First-principles data

BiCoMgK3O6 (#5) by TM (remark: doubtful: it includes the strain energy of another functional's geometry) => enthalpy of mixing ΔH_mix from the C2/m end members K3Mg2BiO6 and K3Co2BiO6 8.072 meV atom⁻¹